[PET-MAD-S 1.6+D3(BJ) (machine-learned potential)] ScGaCl₆ [C2]: volume of the conventional unit cell = 389.3 Å³, number of formula units Z = 2
[MACE-MPA-0 (machine-learned potential)] Ca₂ZnGa₆ [C2/m]: cell volume (18 atoms) = 359.9 Å³
[PBEsol] NiCuSn [P3m1]: unit-cell volume = 45.86 Å³, number of atoms in the cell = 3, volume per atom = 15.29 Å³
[r2SCAN+rVV10] Rb₂WSe₄ [Pnma]: cell volume (28 atoms) = 922.9 Å³
[r2SCAN] MoB [I41/amd]: volume of the unit cell (16 atoms) = 164.6 Å³
[PET-MAD-S 1.6 (machine-learned potential)] C54 TiSi2 [Fddd]: unit-cell volume (Z = 8) = 332.5 Å³
[r2SCAN+rVV10] Cs₂VTe₃ [C2/m]: volume of the unit cell (24 atoms) = 1050 Å³, volume per atom = 43.75 Å³
[r2SCAN] Nb₂Mn [I4/mmm]: conventional cell volume (6 atoms) = 93.54 Å³
[MS-PBEl] RuIrO₄ [I4₁md]: conventional cell volume = 256.3 Å³, number of formula units Z = 4
[r2SCAN] Sc3InAl [Cmcm]: unit-cell volume = 433.8 Å³, number of formula units Z = 4
[PBE] hcp La: unit cell volume = 75.35 Å³, number of atoms in the cell = 2
[r2SCAN] Ca₃Y₃Sn₄ [Amm2]: volume of the unit cell = 591.4 Å³, number of atoms in the cell = 20